Simulation summary

When rutile ZnF2 (space group P42/mnm) is calculated with DFT-r2SCAN, the density is 4.96 g/cm³ and the cohesive energy is 3.67 eV/atom. Experiment gives ZnF2 (P42/mnm) a density of 4.84 g/cm³ (tetragonal) and a cohesive energy of 244.8 kcal/mol, or 3.539 eV per atom.